DFT results

Q: What does DFT (PBEsol) give for BaSrCeSnO6 in No. 47?
A: The mean nearest-neighbour (NN) distance of strontium for a coordination number of 12 is 2.994 Å.